DFT results

Within r²SCAN, Tm4Zr3O12 (P-1) is found to have a volume of the conventional unit cell (19 atoms) of 242.4 Å³.